DFT results

monoclinic LiNbO6U (P21/c)
functional: r2SCAN shifted to the HSE06 gap
refractive index at 589 nm (along c): 2.09
refractive index at 589 nm (along b): 2.10
refractive index at 589 nm (perpendicular to the bc plane): 2.10

C12H21ClN2O (P-1)
functional: r2SCAN+rVV10 shifted to the HSE06 gap
refractive index at 589 nm (at 19° from b): 1.59
refractive index at 589 nm (at 35° from c): 1.76
refractive index at 589 nm (at 29° from a): 1.77

Sc2CrVO6 (R3)
functional: r2SCAN+U shifted to the HSE06 gap
refractive index at 589 nm (across c): 2.20
refractive index at 589 nm (along c): 2.16

Li2Se2O7 (Pnma)
functional: r2SCAN shifted to the HSE06 gap
refractive index at 589 nm (along a): 1.69
refractive index at 589 nm (along b): 1.70
refractive index at 589 nm (along c): 1.69

monoclinic B2Se7Tl2 (C2/c)
functional: r2SCAN+rVV10 shifted to the HSE06 gap
refractive index at 589 nm (along b): 2.88
refractive index at 589 nm (at 22° from c): 2.93
refractive index at 589 nm (at 51° from a): 3.36

KTl2UBr8 (P2/m)
functional: r2SCAN+rVV10 shifted to the HSE06 gap
refractive index at 589 nm (at 16° from a): 2.16
refractive index at 589 nm (along b): 2.23
refractive index at 589 nm (at 19° from c): 2.28

monoclinic S4SnZr (C2/m)
functional: r2SCAN+rVV10 shifted to the HSE06 gap
refractive index at 589 nm (at 42° from a): 2.81
refractive index at 589 nm (along b): 3.59
refractive index at 589 nm (at 15° from c): 3.77

monoclinic Ba2CaNpO6 (P21/c)
functional: r2SCAN shifted to the HSE06 gap
refractive index at 589 nm (along b): 1.98
refractive index at 589 nm (nearly perpendicular to the ab plane): 1.98
refractive index at 589 nm (at 9° from a): 1.99

triclinic F6SnTlV (P1)
functional: r2SCAN+U shifted to the HSE06 gap
refractive index at 589 nm (at 25° from a): 1.70
refractive index at 589 nm (at 60° from b): 1.73
refractive index at 589 nm (at 28° from c): 1.76

trigonal MnSiF6·6H2O (P-3)
functional: r2SCAN+U+rVV10 shifted to the HSE06 gap
refractive index at 589 nm (across c): 1.38
refractive index at 589 nm (along c): 1.40
experimental value: MnSiF6(H2O)6 (hexagonal): refractive index 1.374 (at 589 nm, along c); MnSiF6(H2O)6 (trigonal (I6_1), R-3): refractive index 1.357 (at 589 nm, in the basal plane)

FrSH (I4/m)
functional: r2SCAN+rVV10 shifted to the HSE06 gap
refractive index at 589 nm (across c): 1.96
refractive index at 589 nm (along c): 1.91

Mg2Mn3O8 (R3m)
functional: r2SCAN+U shifted to the HSE06 gap
refractive index at 589 nm (across c): 2.38
refractive index at 589 nm (along c): 2.15

KIrHCl6 (P1)
functional: r2SCAN+rVV10 shifted to the HSE06 gap
refractive index at 589 nm (at 23° from c): 1.16
refractive index at 589 nm (at 62° from b): 1.21
refractive index at 589 nm (at 31° from a): 1.84

monoclinic CuNaSe3Ti (P21/m)
functional: r2SCAN shifted to the HSE06 gap
refractive index at 589 nm (along b): 3.30
refractive index at 589 nm (at 4° from a): 3.03
refractive index at 589 nm (nearly perpendicular to the ab plane): 3.64

monoclinic FLiO4SiSr2 (P21/m)
functional: r2SCAN shifted to the HSE06 gap
refractive index at 589 nm (along b): 1.68
refractive index at 589 nm (at 34° from a): 1.69
refractive index at 589 nm (at 12° from c): 1.71

tetragonal Mn3O10Sr4 (I4/mmm)
functional: r2SCAN+U shifted to the HSE06 gap
refractive index at 589 nm (across c): 2.73
refractive index at 589 nm (along c): 2.62